Computed values

We ran r2SCAN on InGaAl2Sb4 in P-4m2 and found that its lowest optical phonon at the zone centre (negative if imaginary) is 41.40 cm⁻¹, its mean linear thermal expansion coefficient at 300 K is 5.251 10⁻⁶/K, its mean Grüneisen parameter at 300 K is 0.677, its heat capacity at constant pressure at 300 K is 187.52 J/(mol K) and its entropy at 298.15 K is 291.52 J/(mol K).
We ran r2SCAN on PdCu2In in P4/mmm, tetragonal and found that its lowest optical phonon at the zone centre (negative if imaginary) is 113.4 cm⁻¹, its mean linear thermal expansion coefficient at 300 K is 16.25 10⁻⁶/K, its mean Grüneisen parameter at 300 K is 2.469, its heat capacity at constant pressure at 300 K is 100.68 J/(mol K) and its entropy at 298.15 K is 154.20 J/(mol K).
We ran r2SCAN on HfZr2TiO8 in Cmm2 and found that its lowest optical phonon at the zone centre (negative if imaginary) is 92.07 cm⁻¹, its mean linear thermal expansion coefficient at 300 K is 4.063 10⁻⁶/K, its mean Grüneisen parameter at 300 K is 1.022, its heat capacity at constant pressure at 300 K is 230.2 J/(mol K) and its entropy at 298.15 K is 221.4 J/(mol K).
When PtPd3 in Cmmm is calculated with PET-OMAD-S (machine-learned potential), the lowest optical phonon at the zone centre (negative if imaginary) is 104.1 cm⁻¹, the mean linear thermal expansion coefficient at 300 K is 11.97 10⁻⁶/K, the mean Grüneisen parameter at 300 K is 2.958, the heat capacity at constant pressure at 300 K is 98.52 J/(mol K) and the entropy at 298.15 K is 144.48 J/(mol K).
We ran PBEsol on SnPbSi6 in P-42m, tetragonal and found that its lowest optical phonon at the zone centre (negative if imaginary) is 53.40 cm⁻¹, its mean linear thermal expansion coefficient at 300 K is 2.948 10⁻⁶/K, its mean Grüneisen parameter at 300 K is 0.421, its heat capacity at constant pressure at 300 K is 172.16 J/(mol K) and its entropy at 298.15 K is 218.48 J/(mol K).
We ran r2SCAN on magnesite (MgCO3) in R-3c, rhombohedral and found that its lowest optical phonon at the zone centre (negative if imaginary) is 222.9 cm⁻¹, its mean linear thermal expansion coefficient at 300 K is 10.18 10⁻⁶/K, its mean Grüneisen parameter at 300 K is 1.329, its heat capacity at constant pressure at 300 K is 75.10 J/(mol K) and its entropy at 298.15 K is 62.60 J/(mol K). In the lab, it shows a linear thermal expansion coefficient of 11 10⁻⁶/K (calcite, single value for anisotropic crystal), a Grüneisen parameter of 1.35 (single crystal, 298 K, thermodynamic, with Hill average bulk modulus), a heat capacity of 75.52 J/(mol K) (298 K) and a standard entropy of 65.69 J/(mol K) (298 K).
When Mg2AgInS4 in Cm, monoclinic is calculated with r2SCAN, the lowest optical phonon at the zone centre (negative if imaginary) is 29.37 cm⁻¹, the mean linear thermal expansion coefficient at 300 K is 3.352 10⁻⁶/K, the mean Grüneisen parameter at 300 K is 0.353, the heat capacity at constant pressure at 300 K is 180.32 J/(mol K) and the entropy at 298.15 K is 256.40 J/(mol K).
When ordered Sr0.5Ca0.5Te in R-3m, rhombohedral is calculated with PET-OMAD-S (machine-learned potential), the lowest optical phonon at the zone centre (negative if imaginary) is 87.03 cm⁻¹, the mean linear thermal expansion coefficient at 300 K is 10.75 10⁻⁶/K, the thermal expansion coefficient across the c axis at 300 K is 8.962 10⁻⁶/K, the thermal expansion coefficient along the c axis at 300 K is 14.33 10⁻⁶/K, the mean Grüneisen parameter at 300 K is 0.998 and the heat capacity at constant pressure at 300 K is 49.08 J/(mol K).
We ran PET-OMAD-S (machine-learned potential) on Ca3S2Se in Immm, orthorhombic and found that its lowest optical phonon at the zone centre (negative if imaginary) is 119.4 cm⁻¹, its mean linear thermal expansion coefficient at 300 K is 14.82 10⁻⁶/K, its mean Grüneisen parameter at 300 K is 1.499, its heat capacity at constant pressure at 300 K is 142.80 J/(mol K) and its entropy at 298.15 K is 185.04 J/(mol K).
We ran PBEsol on CaGaN in P4/nmm, tetragonal and found that its lowest optical phonon at the zone centre (negative if imaginary) is 103.7 cm⁻¹, its mean linear thermal expansion coefficient at 300 K is 13.36 10⁻⁶/K, its thermal expansion coefficient across the c axis at 300 K is 16.36 10⁻⁶/K, its thermal expansion coefficient along the c axis at 300 K is 7.378 10⁻⁶/K, its mean Grüneisen parameter at 300 K is 1.461 and its heat capacity at constant pressure at 300 K is 65.52 J/(mol K).
When Cd2AgAlTe4 in I-42m, tetragonal is calculated with r2SCAN, the lowest optical phonon at the zone centre (negative if imaginary) is 33.38 cm⁻¹, the mean linear thermal expansion coefficient at 300 K is 6.581 10⁻⁶/K, the mean Grüneisen parameter at 300 K is 0.709, the heat capacity at constant pressure at 300 K is 192.72 J/(mol K) and the entropy at 298.15 K is 358.72 J/(mol K).
We ran r2SCAN on InBPAs in P3m1, trigonal and found that its lowest optical phonon at the zone centre (negative if imaginary) is 71.75 cm⁻¹, its mean linear thermal expansion coefficient at 300 K is 6.491 10⁻⁶/K, its thermal expansion coefficient across the c axis at 300 K is 7.979 10⁻⁶/K, its thermal expansion coefficient along the c axis at 300 K is 3.517 10⁻⁶/K, its mean Grüneisen parameter at 300 K is 0.888 and its heat capacity at constant pressure at 300 K is 84.16 J/(mol K).
When Sc4AsTe3 in Cmmm, orthorhombic is calculated with r2SCAN, the lowest optical phonon at the zone centre (negative if imaginary) is 58.65 cm⁻¹, the mean linear thermal expansion coefficient at 300 K is 13.06 10⁻⁶/K, the mean Grüneisen parameter at 300 K is 1.683, the heat capacity at constant pressure at 300 K is 197.12 J/(mol K) and the entropy at 298.15 K is 291.68 J/(mol K).
We ran PBEsol on Cu2HgI4 in P-42m, tetragonal and found that its lowest optical phonon at the zone centre (negative if imaginary) is 35.53 cm⁻¹, its mean linear thermal expansion coefficient at 300 K is 13.84 10⁻⁶/K, its mean Grüneisen parameter at 300 K is 0.756, its heat capacity at constant pressure at 300 K is 172.83 J/(mol K) and its entropy at 298.15 K is 353.71 J/(mol K).
When ScNiAl2 in Cmcm, orthorhombic is calculated with PBEsol, the lowest optical phonon at the zone centre (negative if imaginary) is 162.0 cm⁻¹, the mean linear thermal expansion coefficient at 300 K is 10.28 10⁻⁶/K, the mean Grüneisen parameter at 300 K is 1.444, the heat capacity at constant pressure at 300 K is 91.60 J/(mol K) and the entropy at 298.15 K is 100.64 J/(mol K).
We ran PBEsol on Ag3NbSe2Te2 in Cmm2, orthorhombic and found that its lowest optical phonon at the zone centre (negative if imaginary) is 40.34 cm⁻¹, its mean electronic relative permittivity is 7.092, its mean linear thermal expansion coefficient at 300 K is 11.35 10⁻⁶/K, its mean Grüneisen parameter at 300 K is 0.641, its heat capacity at constant pressure at 300 K is 192.72 J/(mol K) and its entropy at 298.15 K is 333.36 J/(mol K).